At the r²SCAN level, Sc$_2$NiPdGa$_4$ intermetallic (Amm2) shows a stiffness matrix element C$_{44}$ of 43.9 GPa, a stiffness matrix element C$_{55}$ of 76.4 GPa and a stiffness matrix element C$_{66}$ of 97.0 GPa.
According to r²SCAN, the magnesium titanium nickel antimonide MgTiNi$_2$Sb$_2$ (I$\bar{4}$2d) (at 600 K) has a frequency at 50% cumulative lattice thermal conductivity for 100 nm grains of 82 1/cm and a frequency at 90% cumulative lattice thermal conductivity for 100 nm grains of 126 1/cm.
According to r²SCAN with HSE06 band edges, a substitutional fluorine impurity at the oxygen site (F$_\text{O}$) in barium zirconium oxide (R$\bar{3}$c) (remark: further charges may be stable) has a charge-state transition level (0/1+) referenced to the VBM of 4.70 eV and a charge-state transition level (0/1+) under the CBM of 0.00 eV.
According to r²SCAN, the calcium ruthenium gallium carbide CaRu$_2$Ga$_2$C (P4/mmm) has a compression modulus of 151 GPa.